Crystal  Symmetry  Case  Functional  Result  observed
B2SO6  C2  -  r2SCAN+rVV10  density 3.07 g/cm³; energy above competing phases 64 meV/atom; cohesive energy 5.58 eV/atom  -
double perovskite RuCoLa₂O₆  -  -  r2SCAN+U  density 7.10 g/cm³; energy above competing phases -25 meV/atom  -
hexagonal AuCN  P6mm, #183  -  r2SCAN  density 7.11 g/cm³; energy above competing phases 359 meV/atom; cohesive energy 4.92 eV/atom  density = 7.12 g/cm³ (298 K)
HfOsIrSn  F-43m  -  PBE  density 16.22 g/cm³; cohesive energy 6.62 eV/atom; states at Fermi level 0.80 per eV per atom  -
cubic PbBaNa₂  F-43m, #216  -  r2SCAN  density 4.66 g/cm³; cohesive energy 2.13 eV/atom; states at Fermi level 0.016 per eV per atom  -
Cd2MgZnTe4  I-4  1 + 1 superlattice  PBEsol  density 5.297 g/cm³; mean distance to the nearest neighbour 2.699 Å; lattice constant a 6.368 Å; lattice constant c 12.75 Å; mean distance from Zn to its 4 nearest neighbours 2.638 Å; mean distance from Mg to its 4 nearest neighbours 2.779 Å  -
MgCdS2  F-43m  -  r2SCAN  density 3.47 g/cm³; energy above competing phases 20 meV/atom; cohesive energy 3.40 eV/atom  -
rhombohedral Cr₃MnY₄O₁₄  R-3m, #166  -  r2SCAN+U  density 5.35 g/cm³; energy above competing phases 27 meV/atom  -
hexagonal Ta₃CN  P6₃mc, #186  -  r2SCAN  density 15.18 g/cm³; cohesive energy 8.10 eV/atom; states at Fermi level 0.137 per eV per atom  -
orthorhombic Ir₂Lu₄Tm₃S₂  Imm2, #44  -  PBE  density 11.01 g/cm³; energy above competing phases 41 meV/atom; states at Fermi level 0.49 per eV per atom  -
TiCuAl  Cmcm  -  PBE  density 5.21 g/cm³; energy above competing phases 15 meV/atom; cohesive energy 4.41 eV/atom; states at Fermi level 0.66 per eV per atom  -
orthorhombic Cr₂B₃  Cmcm, #63  -  r2SCAN  density 5.63 g/cm³; energy above competing phases 11 meV/atom; cohesive energy 5.48 eV/atom; states at Fermi level 0.45 per eV per atom  density = 5.6 g/cm³ (orthorhombic)
triclinic In₂BaTe₄  P1, #1  -  r2SCAN+rVV10  density 5.46 g/cm³; cohesive energy 3.38 eV/atom  -
LiMoO2  P-1  no spin  r2SCAN+U  density 6.07 g/cm³  -
tetragonal InTlTe₂  -  -  PBE  density 6.87 g/cm³; cohesive energy 2.66 eV/atom  -
rhombohedral Sn₂Au₇Rb₄  R-3m, #166  -  r2SCAN  density 8.22 g/cm³; cohesive energy 2.96 eV/atom; states at Fermi level 0.26 per eV per atom  -